Computed values

* lutetium cobaltite perovskite [Pnma]: r2SCAN magnetic moment 0.00 μB per formula unit